With r2SCAN, we obtain for LiNdCu2O4 (P4/mmm) a unit-cell volume (Z = 1) of 99.60 Å³.
With rev-vdW-DF2, we obtain for ZnSnO2 (P4mm) a unit cell volume (Z = 1) of 69.04 Å³.
Calculations on HfO2 (P42/nmc) with PBE yield a unit cell volume (Z = 2) of 68.39 Å³.
Calculations on In2CuAgSeSTe2 (P1) with optPBE-vdW yield a volume of the conventional unit cell of 235.4 Å³ and a number of atoms in the cell of 8.
With MACE-MPA-0 (machine-learned potential), we obtain for TiO2 (P6222) a volume of the conventional unit cell of 182.1 Å³, a number of formula units Z of 3 and a volume per atom of 20.23 Å³.
With LDA, we obtain for TiSi2O6 (C222) a volume of the unit cell (Z = 2) of 274.4 Å³.
With r2SCAN, we obtain for Ga4ScZrLa2 (P4/mmm) a unit cell volume (Z = 1) of 179.6 Å³ and a volume per atom of 22.45 Å³.
With revTPSS, we obtain for Yb (Fm-3m) a unit cell volume (4 atoms) of 128.2 Å³.